First-principles data

## Cs₃YF₇ [Cm, no. 8]
r²SCAN shifted to the HSE06 gap results
RI at 589 nm (24° from the c axis): 1.47
index of refraction at 589 nm along a principal axis tilted 66° from a: 1.50
n (E ∥ b, λ = 589 nm): 1.59

## AgAuZnSiSe₄ [I4̄, no. 82]
PET-MAD-S 1.6+D3(BJ) (machine-learned potential) results
minimum optical phonon frequency ω_min at the Γ point (imaginary modes negative): -35.81 cm-1

## Ba₂SbAt [R3̄m, no. 166]
r²SCAN + SOC results
spin-orbit-induced spin splitting in the valence band: 0.00 meV
valence-band linear Rashba/Dresselhaus spin-splitting coefficient: 0.00 eV Å
magnitude of the conduction-band spin splitting: 0.00 meV
spin-splitting coefficient α for conduction electrons: 0.00 eV Å

## CaNi₄Cu₈ [I4/mmm, no. 139]
r²SCAN results
C11: 258 GPa
C12: 63.1 GPa
C13: 96.7 GPa
C33: 245 GPa
C44: 51.9 GPa
C66: 35.8 GPa

## HfGe2Si3N8 [C2/m], In substituting for Si (6-fold site), 1 in 6
r²SCAN results
unit-cell edge length a: 10.12 Å
b-axis length: 5.872 Å
c-axis length: 5.827 Å
average bond length at the dopant site (6 nearest neighbors): 2.175 Å
volume change per atom: 4.191 %

## Ca₂Ge [Pnma, no. 62], boron atom occupying a germanium lattice site, defect formation energy minimized over growth conditions
r²SCAN with HSE06 band edges results
formation energy in the 0 charge state with the Fermi level at the valence band maximum: 1.77 eV
formation energy in the -1 charge state with the Fermi level at the valence band maximum: 2.11 eV

## Ge₂As₂Te₅ [P3̄m1, no. 164]
r²SCAN + SOC results
remark: The undoped crystal's own electrons and holes change the coefficient by 10 μV/K or more up to 10¹⁸ per cm³ at 300 K, up to 10¹⁹ at 600 K and up to 10²⁰ at 900 K, and the second set's often at heavier doping and lower temperature too. Those values hang on the gap, and on giving electrons and holes the same relaxation time. r2SCAN usually makes a gap too narrow. HSE06 gives these bands a gap of 0.37 eV
undoped Seebeck coefficient at room temperature in the density-of-states scattering model: -154 μV/K
undoped Seebeck coefficient at 600 K in the density-of-states scattering model: -57 μV/K
undoped Seebeck coefficient at 900 K in the density-of-states scattering model: -36 μV/K

## CaAl₂Se₄ [Cccm, no. 66]
HSE06 results
high-frequency dielectric constant: 5.35
refractive index n: 2.31
optical birefringence: 0.165
reflectivity below the band gap: 0.157
high-frequency polarizability α∞: 24.6 Å³ per formula unit

## ZrHfS₃Se [P3m1, no. 156]
rVV10 results
average electron effective mass: 0.69 m_e

## ordered CaIn₂.₅Ga₀.₅ [I4/mmm, no. 139]
r²SCAN results
average Bader volume of Ca: 14.3 Å3
average Bader volume of In: 28.7 Å3
average Bader volume of Ga: 26.5 Å3

## KNaUF6 [P-3]
r²SCAN+U results
U–F nearest-neighbor distance: 2.23 Å
Na–F nearest-neighbor distance: 2.26 Å
K–F nearest-neighbor distance: 2.67 Å

## Sr₂MnAlO₆ [Fm3̄m, no. 225]
r²SCAN+U results
remark: metallic, and in good metals electrons carry most of the heat
ratio of bulk modulus to shear modulus: 1.62
longitudinal sound velocity: 7.84 km s⁻¹
S-wave velocity VS: 4.56 km s⁻¹
mean acoustic wave velocity: 5.06 km s⁻¹
T_Debye: 678 K
minimum lattice thermal conductivity κ_min: 1.9 W/m-K

## Ba6HfO8 [Fm-3m]
r²SCAN results
C11: 139 GPa
C12: 51.4 GPa
C44: 40.4 GPa

## BiSc(BO₃)₂ [R3̄, no. 148], small electron polaron
r²SCAN results
polaron self-trapping energy: 0.74 eV
level position below the CBM: 2.35 eV
lattice deformation energy: 1.61 eV

## CaAl₂Si₂O₈ [P3̄c1, no. 165]
r²SCAN results
first moment of the normalized calcium partial phonon density of states: 195 cm-1
first moment of the normalized aluminum partial phonon density of states: 489 cm-1
first moment of the normalized silicon partial phonon density of states: 602 cm-1
first moment of the normalized oxygen partial phonon density of states: 517 cm-1

## In₀.₂₅Al₀.₃₇₅Ga₀.₃₇₅As/In₀.₃₁₂₅Ga₀.₆₈₇₅As, coherently strained to (110)-oriented InP
HSE06 + SOC results
band offset CBM(In₀.₃₁₂₅Ga₀.₆₈₇₅As) − CBM(In₀.₂₅Al₀.₃₇₅Ga₀.₃₇₅As): -0.399 eV
band offset VBM(In₀.₂₅Al₀.₃₇₅Ga₀.₃₇₅As) − VBM(In₀.₃₁₂₅Ga₀.₆₈₇₅As): -0.169 eV
calculated Eg(In₀.₂₅Al₀.₃₇₅Ga₀.₃₇₅As): 1.105 eV
calculated Eg(In₀.₃₁₂₅Ga₀.₆₈₇₅As): 0.537 eV

## dimorphite (As₄S₃)
an optimally tuned hybrid (PBE-based) results
optimally tuned αSR: 33.5 %
spread of the WF selected for tuning: 4.23 Å²

## PdAl₂ [Fm3̄m, no. 225], at 8 gigapascals
HISS+SOC results
average DOS within approximately ±0.2 eV of the Fermi level: 0.304 states/eV per atom
average Fermi velocity: 13.07 10⁵ m/s

## Cu(001) on Si-ended Ti3SiC2(0001) (312 MAX structure)
r²SCAN+rVV10 results
reversible work per unit area to separate the interface into two free surfaces: 3.76 J m⁻²
work of adhesion (limited to the metal's work of cohesion): 3.76 J m⁻²
contact angle: 30.3 °
interfacial distance: 1.69 Å

## TiPt₂Zn₂Ga [Pmc2₁, no. 26]
r²SCAN results
unscreened plasma energy of the conduction electrons: 2.95 eV
minimum Drude plasma frequency over polarization directions: 1.68 eV
lowest-energy plasmon: 14.76 eV
αs (opaque sample): 43 %
T_vis of a 10 nm film: 20 %
energy width ΔE of the hyperbolic window: 0.00 eV

## Cu₇Ag [Cmmm, no. 65]
r²SCAN results
average Bader volume of Cu: 11.7 Å3
average Bader volume of Ag: 15.4 Å3

## WSe₂ [P6₃/mmc, no. 194], interstitial copper (Cuᵢ) diffusion, bulk 2H, 1+ charge state
r²SCAN results
(0 0 1) in-plane migration barrier: 0.52 eV

## Li₃ScTiV₃Co₅Ge₅ [Cm, no. 8]
optB86b-vdW results
D_calc: 6.67 g cm⁻³
energy above the convex hull of competing phases: 22 meV atom⁻¹

## amorphous AlN, Sn on Al's site, mean over sites
HSE06 results
remark: this method missed its lab check in oxides; a learned potential made the glass
Et − EV, vertical transition 0 → +1: 0.97 eV
vertical transition level (0 → +1), depth below the conduction band minimum: 2.55 eV
Et − EV, vertical transition 0 → -1: 3.17 eV
vertical transition level (0 → -1), depth below the conduction band minimum: 0.35 eV
Et − EV, vertical transition -1 → 0: 0.88 eV
vertical transition level (-1 → 0), depth below the conduction band minimum: 2.64 eV

## CsAcS₂ [R3̄m, no. 166]
r²SCAN+rVV10 results
convex hull distance ΔE_hull: 0.0 meV atom⁻¹
crystal binding energy relative to isolated atoms: 4.88 eV per atom
D_calc: 5.09 g cm⁻³
formation energy per atom including spin-orbit coupling: -2.189 eV per atom

## WGe2 [Pnma], dilute P solute
r²SCAN results
remark: it replaces Ge; with a chemical potential of 0.0 eV for the replaced atom
solution energy referenced to the solute's elemental chemical potential: -0.42 eV

## TaNb₄Cu₄Si₄ [I4/m, no. 87]
r²SCAN results
product of resistivity and electron mean free path along the least favourable axis: 31.9 ×10⁻¹⁶ Ω m²

## ordered K₂Se₀.₅S₀.₅ [R3̄m, no. 166]
r²SCAN+rVV10 shifted to the HSE06 gap results
direct absorption edge (α = 1 μm⁻¹): 3.33 eV
calculated onset–gap separation (E_onset − E_gap): 0.22 eV
direct absorption edge (α = 10 μm⁻¹): 3.92 eV
α at 589 nm (direct transitions only): 0.00 per μm
ideal solar cell efficiency for a 0.5 μm thick absorber with direct absorption only: 2.3 %

## FeIr4 [I4/m], (120) surface
r²SCAN results
surface energy per unit area: 2.9 J m⁻²

## C₁₉H₁₂N₂O₂ [C222₁, no. 20]
r²SCAN+rVV10 results
C 2p electron count per atom (filled states): 2.7
mean energy of the filled carbon 2p states measured from the valence band edge: -4.89 eV
H 1s electron count per atom (filled states): 0.7
mean energy of the filled hydrogen 1s states measured from the valence band edge: -5.73 eV
O 2p electron count per atom (filled states): 4.6
mean energy of the filled oxygen 2p states measured from the valence band edge: -3.48 eV

## α-quartz SiO₂ [P3₂21, no. 154], complex formed by a carbon atom occupying an oxygen lattice site and a nitrogen atom occupying an oxygen lattice site
HSE06 results
remark: C_O–N_O(-3) may not be converged
E_bind (isolated defects minus complex) for EF at the CBM: -1.28 eV

## Ra₄PbF₁₀ [R3̄m, no. 166]
r²SCAN shifted to the HSE06 gap + SOC results
zero-frequency electronic refractive index: 1.59
high-frequency dielectric constant: 2.54
n at 589 nm: 1.61
birefringence Δn at long wavelengths: 0.002
Δn at 589 nm: 0.003
νd: 55